First-principles data

Sr<sub>3</sub>Zn<sub>4</sub>Ge<sub>2</sub> (C2/m) by DFT (r2SCAN) => colour parameter L* 74, a* (CIELAB colour) 3, CIELAB b* 7, CIELAB chroma C* 8
Hf<sub>3</sub>SbS<sub>8</sub> (R-3m) by r²SCAN+rVV10 => colour parameter L* 63, a* (CIELAB colour) -1, CIELAB b* -2, CIELAB chroma C* 2
Nb<sub>3</sub>MoMn<sub>2</sub> (P4/mmm) by DFT (r2SCAN) => colour parameter L* 81, a* (CIELAB colour) 0.00, CIELAB b* 2, CIELAB chroma C* 2
La<sub>2</sub>RuAu (P4/mmm) by DFT (r2SCAN) => colour parameter L* 79, a* (CIELAB colour) -3, CIELAB b* 2, CIELAB chroma C* 4
Sr2RhPd3Ga4 (P-4m2) by DFT (r2SCAN) => colour parameter L* 85, a* (CIELAB colour) -1, CIELAB b* 10, CIELAB chroma C* 10
MgGa<sub>2</sub>Al<sub>2</sub> (C2/c) by DFT (r2SCAN) => colour parameter L* 95, a* (CIELAB colour) 0.00, CIELAB b* 0.00, CIELAB chroma C* 0.00
CaNi<sub>6</sub>B<sub>4</sub> (P-3m1) by DFT (r2SCAN) => colour parameter L* 74, a* (CIELAB colour) -1, CIELAB b* 7, CIELAB chroma C* 7
Ir3Sn2Ge2 (C2/m) by DFT (r2SCAN) => colour parameter L* 76, a* (CIELAB colour) -2, CIELAB b* 3, CIELAB chroma C* 4
Ni<sub>3</sub>Zn<sub>2</sub>As (R-3m) by DFT (r2SCAN) => colour parameter L* 78, a* (CIELAB colour) 1, CIELAB b* 6, CIELAB chroma C* 6
Sc4Ir5In (P4/mmm) by DFT (r2SCAN) => colour parameter L* 76, a* (CIELAB colour) 2, CIELAB b* 15, CIELAB chroma C* 16
V2PdPt (P4/mmm) by DFT (r2SCAN) => colour parameter L* 81, a* (CIELAB colour) 1, CIELAB b* -2, CIELAB chroma C* 2
Sc6IrP2 (P-62m) by DFT (r2SCAN) => colour parameter L* 70, a* (CIELAB colour) 9, CIELAB b* 10, CIELAB chroma C* 14
Ba2CuAu3Ge4 (P-4m2) by DFT (r2SCAN) => colour parameter L* 75, a* (CIELAB colour) 6, CIELAB b* 7, CIELAB chroma C* 9
BaRu<sub>2</sub>Ge<sub>2</sub> (I4/mmm) by DFT (r2SCAN) => colour parameter L* 69, a* (CIELAB colour) -1, CIELAB b* 1, CIELAB chroma C* 1
ZrCo<sub>3</sub>Si<sub>2</sub> (P6/mmm) by DFT (r2SCAN) => colour parameter L* 77, a* (CIELAB colour) -2, CIELAB b* 2, CIELAB chroma C* 3
Ti2Pd4Pt (C2/m) by DFT (r2SCAN) => colour parameter L* 80, a* (CIELAB colour) 1, CIELAB b* -2, CIELAB chroma C* 2
Ca<sub>4</sub>Rh<sub>9</sub>Ga<sub>5</sub> (R-3m) by DFT (r2SCAN) => colour parameter L* 84, a* (CIELAB colour) -4, CIELAB b* 5, CIELAB chroma C* 7
NiIr (P-6m2) by DFT (r2SCAN) => colour parameter L* 86, a* (CIELAB colour) -2, CIELAB b* 1, CIELAB chroma C* 3
ordered Sr<sub>0.5</sub>Ca<sub>0.5</sub>Pd<sub>2</sub> (F-43m) by DFT (r2SCAN) => colour parameter L* 81, a* (CIELAB colour) -1, CIELAB b* 12, CIELAB chroma C* 12
Y<sub>3</sub>Au<sub>2</sub>In<sub>4</sub> (C2/m) by DFT (r2SCAN) => colour parameter L* 77, a* (CIELAB colour) 1, CIELAB b* 2, CIELAB chroma C* 2
Zr<sub>5</sub>TaGe<sub>4</sub> (P4/m) by DFT (r2SCAN) => colour parameter L* 74, a* (CIELAB colour) 0.00, CIELAB b* 3, CIELAB chroma C* 3
YZr<sub>5</sub> (P-62m) by DFT (r2SCAN) => colour parameter L* 83, a* (CIELAB colour) 0.00, CIELAB b* 0.00, CIELAB chroma C* 0.00
ScCuP2 (P4/nmm) by DFT (r2SCAN) => colour parameter L* 74, a* (CIELAB colour) 4, CIELAB b* 0.00, CIELAB chroma C* 4
Ca<sub>2</sub>Cu<sub>4</sub>ZnGa<sub>3</sub> (P-4m2) by DFT (r2SCAN) => colour parameter L* 88, a* (CIELAB colour) -3, CIELAB b* 5, CIELAB chroma C* 5